Within r²SCAN, orthorhombic FePd₁₄Zn intermetallic (Amm2) is found to have a cell volume (Z = 2) of 471.7 Å³.

rhombohedral As₂CsK₂RbZn (R3m) was studied in r²SCAN, where its cell volume (hexagonal axes) equals 846.2 Å³, its number of formula units Z equals 3 and its volume per atom equals 40.30 Å³.

Within BEEF-vdW, cubic Pd₆Ag₂B (palladium silver boride) (Fm3̄m) is found to have a cell volume of 558.8 Å³ and a number of formula units Z of 4.

Within SevenNet-0 (machine-learned potential), tetragonal ordered InAs₀.₂Sb₀.₈ (I4̄) is found to have a cell volume (20 atoms) of 700.8 Å³.

Within r²SCAN, trigonal IrGe₄ (iridium germanide) (P3₁21) is found to have a cell volume of 262.7 Å³ and a number of formula units Z of 3.

monoclinic BiAlSe₂ (bismuth aluminum selenide) (C2/c) was studied in r²SCAN+rVV10, where its cell volume equals 397.9 Å³ and its number of formula units Z equals 4.

Within r²SCAN+D4, triclinic Mg₅S₂Se₂Te₂Zn (P1) is found to have a cell volume of 315.2 Å³ and a number of formula units Z of 1.

HgZnO2 (R-3m) was studied in SevenNet-0 (machine-learned potential), where its cell volume (hexagonal axes) equals 170.7 Å³ and its number of formula units Z equals 3.

Within r²SCAN+U+rVV10, monoclinic F₁₁LiOV₃ (P2₁) is found to have a cell volume of 377.0 Å³ and a number of atoms in the cell of 32.

α′-Ag3In (Pm-3m) was studied in vdW-DF3-opt2, where its cell volume (4 atoms) equals 73.31 Å³.

rhombohedral Rb₂BaAu₄ intermetallic (R3̄m) was studied in r²SCAN, where its cell volume (hexagonal axes, 21 atoms) equals 816.1 Å³.

Within AM05, orthorhombic ZrAl₂Si (zirconium aluminum silicide) (Cmcm) is found to have a cell volume of 263.3 Å³ and a number of formula units Z of 4.

rhombohedral ordered CdSe₀.₅Te₀.₅ (R3m) was studied in GGA-PBEsol, where its cell volume (hexagonal axes, 24 atoms) equals 747.5 Å³ and its volume per atom equals 31.15 Å³.

Within r²SCAN+rVV10, cubic FIn₂La₆N (Fm3̄m) is found to have a cell volume of 1065 Å³ and a number of formula units Z of 4.

Within r²SCAN, tetragonal CaAgF₄ (calcium silver fluoride) (I4/mcm) is found to have a cell volume (24 atoms) of 328.1 Å³.

pyrite-type germanium dioxide was studied in r²SCAN, where its cell volume equals 103.9 Å³, its number of formula units Z equals 4 and its volume per atom equals 8.656 Å³.